First-principles data

TiTa2Ru8Al7 [Cmmm] was studied in DFT-r2SCAN, where its magnetic moment per formula unit equals 0.00 μB. TiNbO4 [I-4m2] was studied in RPBE, where its magnetic moment per formula unit equals 0.61 μB. Within DFT-r2SCAN, Na2C2O4(CO3) [P-1] is found to have a magnetic moment per formula unit of 0.00 μB. CuTe [P4/nmm] was studied in r2SCAN+D4, where its magnetic moment per formula unit equals 0.00 μB.